First-principles data

ordered Sn₀.₂₅Ge₀.₇₅S (space group Pm, #6) by DFT-PBEsol → shortest distance from Ge to its first shell of neighbours 2.499 Å, longest distance from Ge to its first shell of neighbours 3.024 Å